Q: What does DFT (PBEsol) give for AgCu₄ (C2/m)?
A: The electronic density of states near the Fermi level (within about 0.2 eV) is 0.295 states/eV per atom.

Q: What does DFT (r2SCAN) give for HfPdGa₂ (P4/mmm)?
A: The electronic density of states near the Fermi level (within about 0.2 eV) is 0.395 states/eV per atom, the mean magnitude of the group velocity on the Fermi surface is 7.061 10⁵ m/s, the direction-averaged ωp is 5.824 eV, the basal-plane Drude plasma energy ħω_p is 6.072 eV, the c-axis Drude plasma frequency is 5.292 eV and the ⟨ρλ⟩ (orientational average) is 10.78 10⁻¹⁶ Ω m².

Q: What does DFT (PBEsol) give for CrCo₃S₄ (P4̄3m) (biaxially strained by -1% in the (001) plane) (remark: doubtful: the average over energy may be far from the value at the Fermi level itself, and can even change the other way)?
A: The electronic density of states near the Fermi level (within about 0.2 eV) is 0.854 states/eV per atom.

Q: What does r2SCAN+D3(BJ) give for AuTeH (P1̄)?
A: The electronic density of states near the Fermi level (within about 0.2 eV) is 0.101 states/eV per atom.

Task: estimate the DFT-LDA result for PtTe (R3̄m).
Answer: electronic density of states near the Fermi level (within about 0.2 eV) 0.469 states/eV per atom and mean magnitude of the group velocity on the Fermi surface 7.904 10⁵ m/s

Task: estimate the hybrid DFT (HSE06) result for NbTa₂Mo₃ (Amm2).
Answer: electronic density of states near the Fermi level (within about 0.2 eV) 0.567 states/eV per atom

Task: estimate the DFT (r2SCAN) result for the La₅NiTe₂ (100) surface (Pbam) (slab thickness = 8.1 Å).
Answer: electronic density of states near the Fermi level (within about 0.2 eV) 1.345 states/eV per atom

Q: What does WC give for CoNiP (P4/nmm) (biaxially strained by -1.5% in the (100) plane) (remark: doubtful: the average over energy may be far from the value at the Fermi level itself, and can even change the other way)?
A: The electronic density of states near the Fermi level (within about 0.2 eV) is 0.220 states/eV per atom.

Task: estimate the BEEF-vdW result for RhSn (P2₁3).
Answer: electronic density of states near the Fermi level (within about 0.2 eV) 0.316 states/eV per atom

Task: estimate the DFT (r2SCAN) result for HfV₃P₂ (I4mm).
Answer: electronic density of states near the Fermi level (within about 0.2 eV) 0.718 states/eV per atom

Q: What does HSE12s give for the Ca₂YGa₆ (101̄0) surface (P6/mmm) (slab thickness = 12.7 Å) (remark: doubtful)?
A: The electronic density of states near the Fermi level (within about 0.2 eV) is 0.389 states/eV per atom.

Q: What does DFT-LDA give for MnCo4Ga3 (R-3m) (-3.6% biaxial strain in the (0001) plane, other dimensions held)?
A: The electronic density of states near the Fermi level (within about 0.2 eV) is 0.521 states/eV per atom, the DOS spin polarization near EF is 46.86 % and the maximum spin magnetic moment on a single atom is 2.708 Bohr magnetons.